K2Li2US4 [C2/m] by r²SCAN → E_hull 5 meV atom⁻¹, atomisation energy per atom 4.14 eV per atom, density 3.60 g/cm^3, formation energy with SOC -1.678 eV per atom
P21/m ZrSe3(001) on P63mc ZnO(11-20) by r2SCAN+rVV10 → work of separation W_sep 0.422 J/m2, minimum distance across the interface d_min 2.77 Å, interfacial dipole energy -0.791 eV
HfMnLi2O4 [I-4m2, tetragonal] by r2SCAN+U → effective mass of electrons in the (001) plane 0.44 m_e, conduction-band effective mass along c 23 m_e
L10 FePt [P4/mmm], at 300 K by r²SCAN (remark: metallic, and in good metals electrons carry most of the heat; the lattice part leaves out scattering by electrons, so may be too high) → κ_e at 300 K (Wiedemann–Franz, PBEsol) 190 W m⁻¹ K⁻¹, κ_lat 8.6 W m⁻¹ K⁻¹, lattice thermal conductivity κ_l in the absence of isotopic disorder 8.6 W m⁻¹ K⁻¹, lattice contribution to the thermal conductivity with 100 nm grains 6.1 W m⁻¹ K⁻¹, lattice contribution to the thermal diffusivity 3.0 mm²/s, C_V per unit volume 2.83 MJ/(m³ K), anharmonic phonon line width in % of frequency (heat-capacity-weighted average) 2.8